{"formula": "Sr6SnO8", "sg": "Fm-3m", "xc": "LDA", "unit cell volume (60 atoms) [Å³]": 998.3, "volume per atom [Å³]": 16.64}
{"formula": "BaCO3 (barium carbonate)", "sg": "Pnma", "xc": "PET-OMat-S+D3(BJ) (machine-learned potential)", "unit cell volume (20 atoms) [Å³]": 311.1}
{"formula": "Ti3Co7", "sg": "C2/m", "xc": "MEAM (force field)", "unit cell volume (Z = 2) [Å³]": 237.9}
{"formula": "MnFePtNi9", "sg": "P4mm", "xc": "SCAN", "unit cell volume [Å³]": 133.2, "number of formula units Z": 1, "volume per atom [Å³]": 11.10}
{"formula": "La3Bi2Te", "sg": "P-3m1", "xc": "r2SCAN", "unit cell volume (6 atoms) [Å³]": 216.4}
{"formula": "Gd3As5O12", "sg": "I-43m", "xc": "r2SCAN", "unit cell volume (80 atoms) [Å³]": 1198, "volume per atom [Å³]": 14.97}
{"formula": "Lu2OsCF2", "sg": "Immm", "xc": "r2SCAN+rVV10", "unit cell volume (Z = 2) [Å³]": 167.9}
{"formula": "InAlS3", "sg": "R3c", "xc": "PET-OMat-S+D3(BJ) (machine-learned potential)", "unit cell volume (hexagonal axes) [Å³]": 577.5, "number of atoms in the cell": 30}
{"formula": "Na2CdGe2S6", "sg": "Cc", "xc": "BEEF-vdW", "unit cell volume [Å³]": 1116, "number of atoms in the cell": 44}
{"formula": "CdHgTe2", "sg": "R3m", "xc": "PBEsol", "unit cell volume (hexagonal axes) [Å³]": 414.8, "number of formula units Z": 3}
{"formula": "Ca2AuZn2", "sg": "C2/m", "xc": "r2SCAN", "unit cell volume [Å³]": 464.0, "number of atoms in the cell": 20}
{"formula": "La2GeBr2", "sg": "P-3m1", "xc": "r2SCAN+rVV10", "unit cell volume (Z = 1) [Å³]": 166.4}
{"formula": "Sr3CuO2(O2)2", "sg": "P21/c", "xc": "r2SCAN+U+rVV10", "unit cell volume [Å³]": 564.0, "number of formula units Z": 4}
{"formula": "Ti2NiAl8", "sg": "P4/mmm", "xc": "optPBE-vdW", "unit cell volume (Z = 1) [Å³]": 172.7}
{"formula": "LiTbS2", "sg": "R-3m", "xc": "r2SCAN", "unit cell volume (hexagonal axes, 12 atoms) [Å³]": 246.8, "volume per atom [Å³]": 20.57}
{"formula": "NpGeI6", "sg": "C2/m", "xc": "r2SCAN+rVV10", "unit cell volume [Å³]": 648.6, "number of atoms in the cell": 16}
{"formula": "Sr6ScAl(BO3)6", "sg": "R-3", "xc": "r2SCANh", "unit cell volume (hexagonal axes, 96 atoms) [Å³]": 1124}
{"formula": "CaRhPtO6", "sg": "P312", "xc": "r2SCAN+rVV10", "unit cell volume [Å³]": 113.2, "number of atoms in the cell": 9}
{"formula": "NbPt3Si", "sg": "P4/nmm", "xc": "r2SCAN", "unit cell volume [Å³]": 313.8, "number of atoms in the cell": 20, "volume per atom [Å³]": 15.69}
{"formula": "ordered Hg0.5Mg0.25Zn0.25Se", "sg": "I-4", "xc": "HSE12s", "unit cell volume (16 atoms) [Å³]": 428.9}
{"formula": "BaSrThO4", "sg": "Cmc21", "xc": "r2SCAN", "unit cell volume (Z = 4) [Å³]": 515.8}
{"formula": "NaAgZnS2", "sg": "P3m1", "xc": "PET-OMat-S (machine-learned potential)", "unit cell volume (5 atoms) [Å³]": 104.1}
{"formula": "Tb2CuO4", "sg": "I4/mmm", "xc": "r2SCAN", "unit cell volume [Å³]": 173.7, "number of formula units Z": 2}
{"formula": "ordered Sc0.75Al0.25N", "sg": "R-3m", "xc": "SevenNet-0 (machine-learned potential)", "unit cell volume (hexagonal axes) [Å³]": 255.7, "number of atoms in the cell": 24}